Rb2HfO3 (rubidium hafnium oxide) (Cmc21, no. 36) by r²SCAN0 → net moment 0.00 μB/formula unit
NbBr3F6 (C2) by r²SCAN+rVV10 → total magnetic moment 0.00 μB per formula unit
rhodochrosite (MnCO3) (R-3c) by DFT (PBEsol) → net moment per formula unit 0.00 μB
VPtS2Se2 (P3m1, no. 156) by r²SCAN+D3(BJ)+SOC (remark: another spin order may be lower) → total magnetic moment per formula unit 1.09 μ_B
HgSb2O6 (P-31m) by r2SCAN meta-GGA → total spin moment 0.00 μB/formula unit
beta-silver cadmium iodide (I-4, no. 82) by r2SCAN meta-GGA → magnetic moment 0.00 μB per formula unit
AgHg6F12 (silver mercury fluoride) (R-3, no. 148) by r2SCAN meta-GGA → total spin moment 0.00 μB/formula unit
intermetallic MoCu3Co2 (P-6m2, no. 187) by DFT (PBEsol) (remark: another spin order may be lower) → total magnetic moment per formula unit 3.42 μ_B
MgGaO(BO3) (Pnma) by r²SCAN+rVV10 → magnetic moment 0.00 μB per formula unit
CoPSe (Pbca) by r2SCAN meta-GGA → total spin moment 0.00 μB per formula unit
intermetallic FePd2Au (P4/mmm, no. 123) by r2SCAN meta-GGA → total magnetic moment per formula unit 0.00 μB
Tl2CuCdCl6 (thallium copper cadmium chloride) (I4/m, no. 87) by r²SCAN+U+rVV10 → total magnetic moment 0.00 μB per formula unit
MnFePt3Ni3 (P-4m2) by r2SCAN meta-GGA (remark: another spin order may be lower) → net moment per formula unit 10.48 μB
Ti19GeS36 (P-3m1, no. 164) by r2SCAN meta-GGA → total spin moment 0.00 μB/formula unit
Ga2Se2S (Imm2, no. 44) by r²SCAN+rVV10 → magnetic moment 0.00 μB/formula unit
KLuCo2F8 (I422) by PBE+U (remark: another spin order may be lower) → magnetic moment per formula unit 6.0 μB
NaAlTe2 (sodium aluminum telluride) (I-42d, no. 122) by r²SCAN+rVV10 → total spin moment per formula unit 0.00 μB
Ag2HgGeTe3Se (Cm, no. 8) by HSE06 hybrid DFT → net magnetic moment 0.00 μB per formula unit
LuSc(BO3)2 (R-3, no. 148) by r2SCAN meta-GGA → total spin moment per formula unit 0.00 μB
Ag2FeAlF7 (silver iron aluminum fluoride) (Imma, no. 74) by r2SCAN meta-GGA → total magnetic moment per formula unit 0.00 μB
TaNiCo4 (F-43m) by PBEsol+SOC (remark: another spin order may be lower) → magnetic moment per formula unit 3.80 μB
NaBi5O8 (sodium bismuth oxide) (P-1, no. 2) by HSE06 hybrid DFT → magnetic moment per formula unit 0.00 μB
intermetallic Ni4Au2Cu3 (C2/m, no. 12) by HISS (remark: another spin order may be lower) → magnetic moment 3.78 μB per formula unit
SrTa2O6 (Pbcn) by HSE06 hybrid DFT → total magnetic moment 0.00 μB/formula unit
CuBe2O2F (R-3m, no. 166) by r²SCAN+U → magnetic moment per formula unit 0.00 μB
Ca16AgSi7O32 (Cm, no. 8) by r2SCAN meta-GGA (remark: the magnetic order is undecided) → total magnetic moment 3.00 μB/formula unit
scandium oxysulfide (P63/mmc, no. 194) by HSE06 hybrid DFT → magnetic moment 0.00 μB/formula unit
strontium metaborate (P63/mcm, no. 193) by r²SCAN+rVV10 → magnetic moment 0.00 μB/formula unit
half-Heusler ErPtSb by r2SCAN meta-GGA (remark: other calculations of this phase find no net moment) → total spin moment 3.0 μB per formula unit
Fe3PdO (iron palladium oxide) (Pm-3m, no. 221) by rVV10 (remark: another spin order may be lower) → total magnetic moment 8.02 μB per formula unit
intermetallic TbNi4Au (F-43m, no. 216) by PBEsol+SOC → magnetic moment 6.70 μB per formula unit
ScTi2GeN2 (R-3m, no. 166) by r2SCAN meta-GGA → net moment 0.00 μB/formula unit